DFT results

Crystal; Space group; Theory; Wavelength (dip in reflectance) [nm]; Reflectance (dip in reflectance) [%]
Ti2V2In; I4/mmm, no. 139; r²SCAN; 390; 51
SrAu3Sc4O12; Im-3, no. 204; r²SCAN; 750; 13
Sc6TcTl2; P-62m, no. 189; r²SCAN; 580; 40
Nb3Ru4Cu; I4/mmm, no. 139; r²SCAN; 460; 59
Y3PSe2; Immm; r²SCAN; 540; 9
Y4GaGe3; Pmm2, no. 25; r²SCAN; 740; 37
HfTi8; I4/mmm; r²SCAN; 510; 48
Ba3Sb2O7; I4/mmm, no. 139; r²SCAN; 650; 0.0